Simulation summary

We ran r2SCAN, fully quasi-harmonic on AcB2C2 (P4/mbm) and found that its direction-averaged CLTE at 300 K (full QHA with r2SCAN) is 4.8 ppm/°C.

When Zn5I2O12 (No. 148) is calculated with r2SCAN meta-GGA, the direction-averaged CLTE at 300 K (full QHA with r2SCAN) is 10.5 ppm/°C, the absolute ratio of negative- to positive-Grüneisen mode contributions to thermal expansion at 300 K, calculated with r²SCAN is 0.0 % and the mean linear CTE mismatch with 17 × 10⁻⁶/K at 300 K (r2SCAN) is 7.2 ppm/°C.